Calculated properties

## MgMn5O8 [I-4m2]
HSE results
ω_max(Γ) in HSE06 without LO-TO splitting: 684 cm⁻¹
HSE06 integrated intensity of the strongest infrared band: 5008 km/mol per formula unit
summed intensity of all IR-active modes per unit volume with the HSE06 hybrid functional: 62.82 km/mol per Å³
HSE06 intensity of the strongest IR band as a share of the total IR intensity: 52 %
position of the strongest IR peak (HSE06): 492 cm⁻¹